Computed values

crystal	symmetry	theory	formation energy per atom [eV per atom]
PtPdZnGa	P4mm	DFT (PBEsol)	-0.58